DFT results

orthorhombic potassium silver copper bromide KAgCu2Br4 (space group No. 23) / PBEsol / unit cell volume 432.9 Å³ / number of formula units Z 2
rhombohedral hafnium aluminum carbide Hf2AlC (space group No. 166) / PET-OMat-S (machine-learned potential) / volume of the unit cell (hexagonal axes) 200.4 Å³ / number of formula units Z 3
cubic yttrium carbide YC6 (space group No. 221) / PBEsol / volume of the conventional unit cell 62.23 Å³ / number of atoms in the cell 7
tetragonal HfZrMoPd intermetallic (space group No. 99) / TPSS / volume of the unit cell 72.62 Å³ / number of formula units Z 1
Na2CdPb (space group F-43m) / PET-OMat-S (machine-learned potential) / conventional cell volume 424.7 Å³ / number of atoms in the cell 16
tetragonal silver indium tin antimonide Ag9InSnSb (space group No. 99) / PBE / unit-cell volume 233.0 Å³ / number of formula units Z 1
Zn2Ni11O13 (space group Immm) / r2SCAN+U / conventional cell volume 480.5 Å³ / number of formula units Z 2
TiTaCN (space group Cm) / PBEsol / volume of the conventional unit cell (24 atoms) 245.2 Å³ / volume per atom 10.22 Å³
tetragonal CuPt3 intermetallic (space group No. 123) / MACE-MPA-0 (machine-learned potential) / unit cell volume (Z = 1) 59.06 Å³
Pd3Al (space group Pm-3m) / mBEEF / volume of the unit cell 56.85 Å³ / number of atoms in the cell 4
Cr8Sn (space group I4/mmm) / r2SCAN / volume of the conventional unit cell (18 atoms) 220.8 Å³
Cu3Au-type Ni3Pt / MEAM (force field) / cell volume V (Z = 1) 47.83 Å³ / volume per atom 11.96 Å³
cubic SrGeBr6 (space group No. 225) / r2SCAN-L / unit-cell volume 1332 Å³ / number of formula units Z 4
monoclinic HfSnGe2O8 (space group No. 8) / r2SCAN / volume of the conventional unit cell 289.1 Å³ / number of formula units Z 2 / volume per atom 12.05 Å³
tetragonal AgCdSeF (space group No. 129) / r2SCAN / unit cell volume (Z = 2) 141.9 Å³
RbTlRhF6 (space group P312) / r2SCAN / unit cell volume (Z = 1) 179.9 Å³
tetragonal Sr2PdPt3Al4 intermetallic (space group No. 115) / r2SCAN / volume of the unit cell (Z = 1) 197.6 Å³ / volume per atom 19.76 Å³
orthorhombic Mn2V2Cr3Ru intermetallic (space group No. 47) / PBEsol (remark: doubtful) / unit-cell volume (Z = 1) 94.54 Å³
orthorhombic thallium plutonium bromide Tl2Pu2Br7 (space group No. 65) / r2SCAN+U / volume of the unit cell 788.9 Å³ / number of formula units Z 2 / volume per atom 35.86 Å³
tetragonal rubidium cadmium bismuth arsenide Rb2Cd2BiAs (space group No. 99) / r2SCAN+rVV10 / volume of the unit cell 191.9 Å³ / number of formula units Z 1 / volume per atom 31.99 Å³
LiCdAlTe3 (space group Cm) / PET-MAD-S 1.6 (machine-learned potential) / unit cell volume (12 atoms) 378.0 Å³ / volume per atom 31.50 Å³
ThOTe (space group P4/nmm) / r2SCAN / unit-cell volume (6 atoms) 146.4 Å³ / volume per atom 24.40 Å³
NpNbO4 (space group C2/c) / r2SCAN / unit cell volume (Z = 4) 319.4 Å³
2H-NbTe2 (space group No. 194) / r2SCAN+rVV10 / unit-cell volume (6 atoms) 164.8 Å³